DFT results

We ran TASK on GdPd₃B (space group Pm-3m) and found that its computed band gap is 0.00 eV.